Simulation summary

monoclinic Ti$_{2}$TeSe$_{6}$ in #12, 300 K by r2SCAN+rVV10 → single-grain lattice thermal conductivity κ$_{l}$ (a axis, 100 nm grain) 1.5 W/(m·K), b-axis lattice thermal conductivity of a single 100 nm grain 3.0 W/(m·K), grain-interior phonon thermal conductivity parallel to c at 100 nm grain size 1.3 W/(m·K)
monoclinic ScGaO$_{3}$ in #15, 300 K by r2SCAN meta-GGA → single-grain lattice thermal conductivity κ$_{l}$ (a axis, 100 nm grain) 6.2 W/(m·K), b-axis lattice thermal conductivity of a single 100 nm grain 7.2 W/(m·K), grain-interior phonon thermal conductivity parallel to c at 100 nm grain size 10 W/(m·K)
Ba2SiSe4 in P21/m, at 600 K by r2SCAN+rVV10 → single-grain lattice thermal conductivity κ$_{l}$ (a axis, 100 nm grain) 0.41 W/(m·K), b-axis lattice thermal conductivity of a single 100 nm grain 0.47 W/(m·K), grain-interior phonon thermal conductivity parallel to c at 100 nm grain size 0.46 W/(m·K)
ABW-type RbAlSiO$_{4}$, 300 K by r2SCAN meta-GGA → b-axis lattice thermal conductivity of a single 100 nm grain 1.8 W/(m·K)
BaUO2(PO4)F in P21/c, at 300 K by r2SCAN meta-GGA → single-grain lattice thermal conductivity κ$_{l}$ (a axis, 100 nm grain) 0.94 W/(m·K), b-axis lattice thermal conductivity of a single 100 nm grain 0.94 W/(m·K), grain-interior phonon thermal conductivity parallel to c at 100 nm grain size 0.57 W/(m·K)
monoclinic VB$_{2}$O$_{4}$ in #15, 300 K by r2SCAN+U → single-grain lattice thermal conductivity κ$_{l}$ (a axis, 100 nm grain) 19 W/(m·K), b-axis lattice thermal conductivity of a single 100 nm grain 21 W/(m·K), grain-interior phonon thermal conductivity parallel to c at 100 nm grain size 27 W/(m·K)
NbSiO4 in I41/amd, at 600 K by r2SCAN meta-GGA → single-grain lattice thermal conductivity κ$_{l}$ (a axis, 100 nm grain) 6.5 W/(m·K), b-axis lattice thermal conductivity of a single 100 nm grain 6.5 W/(m·K), grain-interior phonon thermal conductivity parallel to c at 100 nm grain size 9.9 W/(m·K)
monoclinic CaNbSi$_{2}$O$_{7}$ in #5, 300 K by r2SCAN meta-GGA → single-grain lattice thermal conductivity κ$_{l}$ (a axis, 100 nm grain) 3.5 W/(m·K), b-axis lattice thermal conductivity of a single 100 nm grain 2.4 W/(m·K), grain-interior phonon thermal conductivity parallel to c at 100 nm grain size 3.6 W/(m·K)
monoclinic Sr$_{7}$Mn$_{4}$O$_{15}$ in #14, 300 K by r2SCAN+U → single-grain lattice thermal conductivity κ$_{l}$ (a axis, 100 nm grain) 1.3 W/(m·K), b-axis lattice thermal conductivity of a single 100 nm grain 1.5 W/(m·K), grain-interior phonon thermal conductivity parallel to c at 100 nm grain size 1.6 W/(m·K)
monoclinic CuGeSiP$_{3}$ in #8, 600 K by r2SCAN meta-GGA → single-grain lattice thermal conductivity κ$_{l}$ (a axis, 100 nm grain) 4.8 W/(m·K), b-axis lattice thermal conductivity of a single 100 nm grain 7.8 W/(m·K), grain-interior phonon thermal conductivity parallel to c at 100 nm grain size 4.5 W/(m·K)
orthorhombic Ca$_{2}$CuCoN$_{2}$ in #47, 300 K by r2SCAN meta-GGA → single-grain lattice thermal conductivity κ$_{l}$ (a axis, 100 nm grain) 22 W/(m·K), b-axis lattice thermal conductivity of a single 100 nm grain 15 W/(m·K), grain-interior phonon thermal conductivity parallel to c at 100 nm grain size 3.9 W/(m·K)
tetragonal Sr$_{2}$AlO$_{3}$F in #129, 600 K by r2SCAN meta-GGA → single-grain lattice thermal conductivity κ$_{l}$ (a axis, 100 nm grain) 4.0 W/(m·K), b-axis lattice thermal conductivity of a single 100 nm grain 4.0 W/(m·K), grain-interior phonon thermal conductivity parallel to c at 100 nm grain size 1.3 W/(m·K)